CuTi2Si4 [Cmcm] / r2SCAN meta-GGA / Ti 3d projected DOS at the Fermi level (states/eV per Ti atom): 0.67 / Cu 3d projected DOS at the Fermi level (states/eV per Cu atom): 0.11 / Si 3p projected DOS at the Fermi level (states/eV per Si atom): 0.13
zinc silicon nitride [P3m1], [11-20] axis strained uniaxially by +0.75% / MACE-MPA-0 (machine-learned potential) / energy difference ΔE with respect to the unstrained lattice: 0.455 meV atom⁻¹ / uniaxial stress (tension positive): 1.776 GPa
FeMgLiO3 [Imm2], [001] axis strained uniaxially by +0.75% / SCAN / net magnetization: 0.00 μB per atom
In2AuZr3 [P4/mmm] / r2SCAN meta-GGA / density of states at the Fermi level with spin-orbit coupling: 0.67 per eV per atom